Crystal; Theory; Remark; Result
P63mc CdSe(10-10) on I4/mmm RbAgO(110); r2SCAN+rVV10 with HSE06 band edges; -; "VBM of CdSe relative to RbAgO -0.922 eV; CBM of CdSe relative to RbAgO -2.35 eV"
P42/mnm SnO2(110) on P63mc CdS(10-10); r2SCAN+rVV10 with HSE06 band edges; -; "VBM of SnO₂ relative to CdS -1.53 eV; CBM of SnO₂ relative to CdS -0.867 eV"
CeO₂(110) [Fm3̄m]/Zn₂V₂O₇(021) [C2/m] heterojunction; r2SCAN+rVV10 with HSE06 band edges; -; "VBM of CeO₂ relative to Zn₂V₂O₇ -0.08 eV; CBM of CeO₂ relative to Zn₂V₂O₇ -0.06 eV"
AlInAs₂(100) [P4̄m2] [zincblende (110)]/InAs(110) [F4̄3m] heterojunction; r2SCAN+rVV10 with HSE06 band edges; not checked against measurements; "VBM of AlInAs₂ relative to InAs -0.24 eV; CBM of AlInAs₂ relative to InAs 0.86 eV"
R-3m Ba3V2O8(01-12) on Pmc21 AlInN2(100) [wurtzite (11-20)]; r2SCAN+rVV10 with HSE06 band edges; -; "VBM of Ba₃V₂O₈ relative to AlInN₂ -2.28 eV; CBM of Ba₃V₂O₈ relative to AlInN₂ 0.55 eV"
PbBi₂S₄(001) [Pnma]/NdOCl(001) [P4/nmm] heterojunction; r2SCAN+rVV10 with HSE06 band edges; 4f levels left out; "VBM of PbBi₂S₄ relative to NdOCl 1.56 eV; CBM of PbBi₂S₄ relative to NdOCl -3.10 eV"
F-43m CdS(100) on Fd-3m ZnGa2O4(100), fit 2; r2SCAN+rVV10 with HSE06 band edges; -; "VBM of CdS relative to ZnGa₂O₄ 2.25 eV; CBM of CdS relative to ZnGa₂O₄ -0.0615 eV"
ZnTe(100) [F4̄3m]/GeTe(100) [Fm3̄m] heterojunction, fit 2; r2SCAN+rVV10 with HSE06 band edges; -; "VBM of ZnTe relative to GeTe -0.534 eV; CBM of ZnTe relative to GeTe 1.22 eV"
P-4m2 InGaP2(100) [zincblende (110)] on Pm-3m CsCl(110); r2SCAN+rVV10 with HSE06 band edges; -; "VBM of InGaP₂ relative to CsCl 3.14 eV; CBM of InGaP₂ relative to CsCl -1.67 eV"
Fd-3m Si(110) on F-43m HoNiSb(110); r2SCAN+rVV10 with HSE06 band edges; 4f levels left out; "VBM of Si relative to HoNiSb -0.30 eV; CBM of Si relative to HoNiSb 0.40 eV"
I-42d MgSiAs2(001) on Fm-3m CrN(100); r2SCAN+rVV10 with HSE06 band edges; -; "VBM of MgSiAs₂ relative to CrN 0.55 eV; CBM of MgSiAs₂ relative to CrN 0.69 eV"
LiF(100) [Fm3̄m]/La₂Si₂O₇(001) [P2₁/c] heterojunction; r2SCAN+rVV10 with HSE06 band edges; -; "VBM of LiF relative to La₂Si₂O₇ -2.94 eV; CBM of LiF relative to La₂Si₂O₇ 1.96 eV"
PbBrF(001) [P4/nmm]/Si₃N₄(101̄0) [P6₃/m] heterojunction; r2SCAN+rVV10 with HSE06 band edges; -; VBM of PbBrF relative to Si₃N₄ -1.32 eV
AgInSe₂(103) [I4̄2d]/CuAlTe₂(103) [I4̄2d] heterojunction, fit 2; HSE06; not checked against measurements; "VBM of AgInSe₂ relative to CuAlTe₂ -0.58 eV; CBM of AgInSe₂ relative to CuAlTe₂ -1.80 eV"
InP(100) [F4̄3m]/MgSiAs₂(001) [I4̄2d] heterojunction, fit 2; HSE06; not checked against measurements; "VBM of InP relative to MgSiAs₂ -0.11 eV; CBM of InP relative to MgSiAs₂ -0.48 eV"
CdSe(110) [F4̄3m]/CdZnTe₂(112) [P4̄m2] [zincblende (110)] heterojunction; r2SCAN+rVV10 with dielectric-dependent hybrid r2SCAN band edges; not checked against measurements; "VBM of CdSe relative to CdZnTe₂ -0.91 eV; CBM of CdSe relative to CdZnTe₂ -0.96 eV"